{"compound": "Ga3Se", "space_group": "R-3m, #166", "method": "r2SCAN+rVV10", "width of the hyperbolic range of photon energy [eV]": 0.00, "chroma C*": 1, "lightness L*": 87, "redness a*": -1, "yellowness b*": 0.0, "least plasma energy over polarisations [eV]": 6.94}